Calculated properties

## MoLi3O3Br3 (space group R3)
PET-OMAD-S (machine-learned potential) results
unit cell volume (hexagonal axes, 30 atoms): 510.4 Å³

## RuFe3P4 (space group C2)
PBEsol results
unit cell volume (16 atoms): 188.2 Å³

## TiW3C2N2 (space group P3m1)
HSE06 results
unit cell volume: 80.84 Å³
number of atoms in the cell: 8

## GaNi5As (space group P4/mmm)
PBEsol results
unit cell volume: 82.53 Å³
number of atoms in the cell: 7
volume per atom: 11.79 Å³

## RuMn (space group Imma)
r2SCAN results
unit cell volume (Z = 4): 110.0 Å³
volume per atom: 13.75 Å³

## FeCo6Pt7 (space group C2/m)
PBEsol results
unit cell volume (Z = 2): 363.6 Å³
volume per atom: 12.99 Å³

## Fe2Si (space group P-3m1)
PBEsol results
unit cell volume: 62.37 Å³
number of atoms in the cell: 6

## H4P3O3Cl7 (space group P1)
r2SCAN+rVV10 results
unit cell volume: 339.0 Å³
number of formula units Z: 1
volume per atom: 19.94 Å³